DFT results

Within r2SCAN+rVV10, Ba₂CuAl (R3m) is found to have a DOS at EF of 0.66 per eV per atom.
Within r2SCAN+rVV10, MgAu₂F₈ (C2/m) is found to have an E_hull of 21 meV/atom, an E_coh of 3.41 eV/atom, a mass density of 6.42 g/cm^3 and an E_form (SOC) of -1.931 eV/atom.
Within HSE06, BeCd₄Se₃Te₂ (Imm2) is found to have a maximum first-shell bond length around tellurium of 2.804 Å.
Within SevenNet-0 (machine-learned potential), LaAsS₄ (I4₁/a) is found to have a bulk modulus B0 of 58 GPa.